r²SCAN run on Li2B2Se5 (space group C2/c) finished: net magnetic moment = 0.00 μB/formula unit
GGA-PBE run on AuGa₂Pd (space group P2₁) finished: net magnetic moment = 0.00 μB/formula unit
GGA-PBE run on CuBe2AlS4 (space group I-4) finished: net magnetic moment = 0.00 μB/formula unit
r²SCAN run on ZrV2H4 (space group I41/a) finished: net magnetic moment = 0.00 μB/formula unit
PBE+U run on Br₉Cs₃Gd₂ (space group R3̄c) (remark: other calculations of this phase find no net moment) finished: net magnetic moment = 14.0 μB/formula unit
r2SCAN+rVV10 run on Br₂CaI₄In₄ (space group P4/mnc) finished: net magnetic moment = 0.00 μB/formula unit
r2SCAN+rVV10 run on Bi₂O₄Pb₂Te (space group I4/mmm) finished: net magnetic moment = 0.00 μB/formula unit
r2SCANh run on CsRb3Hf4Ge3O16 (space group P1) finished: net magnetic moment = 0.00 μB/formula unit
r²SCAN run on Gd₃PSe₃ (space group Pm3̄m) finished: net magnetic moment = 0.00 μB/formula unit
r²SCAN run on La₂SnTe₂ (space group P4/nmm) finished: net magnetic moment = 0.00 μB/formula unit
GGA-PBEsol run on Eu₃In₂P₄ (space group Pnnm) finished: net magnetic moment = 20.90 μB/formula unit
r2SCAN+D4 run on AlC₂N₃Te (space group Pmmn) finished: net magnetic moment = 0.00 μB/formula unit
r²SCAN run on CrTaTi (space group Imma) finished: net magnetic moment = 0.00 μB/formula unit
DFT-LDA run on NiO₆Ta₂ (space group Cmmm) (remark: not the ground state) finished: net magnetic moment = 2.00 μB/formula unit
r²SCAN run on cubic Laves phase Co₂Ta finished: net magnetic moment = 3.13 μB/formula unit
GGA-PBE run on GeLi₂MgO₄ (space group Pmn2₁) finished: net magnetic moment = 0.00 μB/formula unit
r2SCANh run on CuInMg₂Se₄ (space group I4̄) finished: net magnetic moment = 0.00 μB/formula unit
r²SCAN run on Ga₃OSr₆ (space group Cmc2₁) finished: net magnetic moment = 0.00 μB/formula unit
HSE06+D3(BJ) run on NiF5 (space group C2/c) (remark: another spin order may be lower) finished: net magnetic moment = 1.00 μB/formula unit
r2SCAN+rVV10 run on C₄OsSc₃ (space group Immm) finished: net magnetic moment = 0.00 μB/formula unit
rev-vdW-DF2 run on VMo2Se4Te2 (space group P3m1) (remark: another spin order may be lower) finished: net magnetic moment = 0.85 μB/formula unit
r²SCAN run on GeLi₂Zn (space group Pmmn) finished: net magnetic moment = 0.00 μB/formula unit
r2SCAN+U+rVV10 run on Cl₄MnRb (space group Amm2) finished: net magnetic moment = 4.00 μB/formula unit
r²SCAN run on calcium ferrite-type Al₂MgO₄ finished: net magnetic moment = 0.00 μB/formula unit